Simulation summary

Crystal; Symmetry; Case; Theory; Formation energy at the VBM for charge state +1 [eV]; Formation energy at the VBM for charge state -1 [eV]
Cu2Al2Te3Se; C2, monoclinic; Mg substituting for Cu (Mg_Cu), Δμ at the growth limit of lowest defect ΔH_f; r2SCAN+rVV10 with HSE06 band edges; 0.23; 4.04